Calculated properties

| Compound | Symmetry | Method | K [GPa] |
|---|---|---|---|
| Sr$_4$CN$_4$ | Pnma | r2SCAN | 46.7 |
| zincospiroffite (Zn$_2$Te$_3$O$_8$) | - | r2SCAN | 45.7 |
| V$_2$NbSb | Ama2 | r2SCAN | 166 |
| V5P3 | P63/mcm | r2SCAN | 165 |
| Cd$_2$OS | Cm | r2SCAN | 64.0 |
| SnBa$_4$SbO | Cmcm | r2SCAN+rVV10 | 33.7 |
| Bi$_2$Ba$_6$PN | P2$_1$/c | r2SCAN+rVV10 | 33.3 |